According to r2SCAN+rVV10, SnF2 [C2/m] has an in-plane electron mass of 0.71 mₑ, an electron effective mass for density of states calculations of 1.5 mₑ, a NC (300 K) of 4.7e+19 cm⁻³, an energy difference between the first and second conduction bands of 0.35 eV, a valence-band hole effective mass of 1.5 mₑ and an effective hole mass in the layer plane of 1.3 mₑ.

At the r2SCAN+rVV10 level, GdPSe3S [P-1] shows an in-plane electron mass of 0.81 mₑ, an electron effective mass for density of states calculations of 1.6 mₑ, a NC (300 K) of 5.2e+19 cm⁻³, an energy distance to the next-lowest conduction band with the same spin orientation of 0.25 eV, a valence-band hole effective mass of 2.0 mₑ and an effective hole mass in the layer plane of 1.8 mₑ.

According to r2SCAN+rVV10, C4H6Ag2F6O7S2 [P-1] has an in-plane electron mass of 0.93 mₑ, an electron effective mass for density of states calculations of 2.2 mₑ, a NC (300 K) of 8.2e+19 cm⁻³, an energy difference between the first and second conduction bands of 0.66 eV, a valence-band hole effective mass of 11 mₑ and an effective hole mass in the layer plane of 7.3 mₑ.

According to r2SCAN+rVV10, C15H10CdO6 [P2/c] has an in-plane electron mass of 8.4 mₑ, an electron effective mass for density of states calculations of 5.3 mₑ, a NC (300 K) of 3e+20 cm⁻³, an energy difference between the first and second conduction bands of 0.16 eV, a valence-band hole effective mass of 2.6 mₑ and an effective hole mass in the layer plane of 3.4 mₑ.

At the r2SCAN+rVV10 level, TlHgBr3 [P21/m] shows an in-plane electron mass of 0.54 mₑ, an electron effective mass for density of states calculations of 0.65 mₑ, a NC (300 K) of 1.3e+19 cm⁻³, an energy difference between the first and second conduction bands of 0.34 eV, a valence-band hole effective mass of 0.98 mₑ and an effective hole mass in the layer plane of 1.0 mₑ.

At the r2SCAN+rVV10 level, NaUBr4 [C2/m] shows an in-plane electron mass of 1.3 mₑ, an electron effective mass for density of states calculations of 1.1 mₑ, a NC (300 K) of 3e+19 cm⁻³, an energy distance to the next-lowest conduction band with the same spin orientation of 0.58 eV, a separation between the spin-up and spin-down conduction band minima of 0.66 eV and a valence-band hole effective mass of 7.9 mₑ.

According to r2SCAN+rVV10, Bi3SbS6 [P21/m] has an in-plane electron mass of 0.26 mₑ, an electron effective mass for density of states calculations of 0.59 mₑ, a NC (300 K) of 1.1e+19 cm⁻³, an energy difference between the first and second conduction bands of 0.26 eV, a valence-band hole effective mass of 1.5 mₑ and an effective hole mass in the layer plane of 1.4 mₑ.

According to r2SCAN+rVV10, Rh2TeSeBr2 [Cm] has an in-plane electron mass of 0.39 mₑ, an electron effective mass for density of states calculations of 0.84 mₑ, a NC (300 K) of 1.9e+19 cm⁻³, an energy difference between the first and second conduction bands of 0.41 eV, a valence-band hole effective mass of 1.4 mₑ and an effective hole mass in the layer plane of 1.6 mₑ.

According to r2SCAN+rVV10, Cm(NO3)(OH)2 [P21] has an in-plane electron mass of 7.1 mₑ, an electron effective mass for density of states calculations of 20 mₑ, a NC (300 K) of 2.2e+21 cm⁻³, an energy distance to the next-lowest conduction band with the same spin orientation of 0.00 eV, a valence-band hole effective mass of 23 mₑ and an effective hole mass in the layer plane of 16 mₑ.

According to r2SCAN+rVV10, UTl2O2S2 [C2/m] has an in-plane electron mass of 5.0 mₑ, an electron effective mass for density of states calculations of 15 mₑ, a NC (300 K) of 1.5e+21 cm⁻³, an energy difference between the first and second conduction bands of 0.00 eV, a valence-band hole effective mass of 0.62 mₑ and an effective hole mass in the layer plane of 0.43 mₑ.

At the r2SCAN+rVV10 level, Hg2CdF8 [P-1] shows an in-plane electron mass of 2.7 mₑ, an electron effective mass for density of states calculations of 5.6 mₑ, a NC (300 K) of 3.3e+20 cm⁻³, an energy distance to the next-lowest conduction band with the same spin orientation of 0.09 eV, a valence-band hole effective mass of 6.4 mₑ and an effective hole mass in the layer plane of 4.5 mₑ.